| crystal | space group | method | remark | result |
|---|---|---|---|---|
| CaGe | Cmcm | DFT-r2SCAN | metallic, and in good metals electrons carry most of the heat | electronic thermal conductivity by Wiedemann Franz at 300 K 20 W/(m K); bulk over shear modulus 1.37; longitudinal sound speed 5.18 km/s; transverse sound speed 3.15 km/s; mean sound speed 3.48 km/s; Debye temperature 356 K; minimum lattice thermal conductivity 0.75 W/(m K) |
| NaSc3Ti6Ta4NS25(0001) slab | P3 | DFT-r2SCAN | - | surface energy 0.1 J/m2 |